Calculated properties

Calculations on CsAgCdTe2 (I-4m2) with BLYP yield a unit-cell volume of 387.7 Å³, a number of formula units Z of 2 and a volume per atom of 38.77 Å³.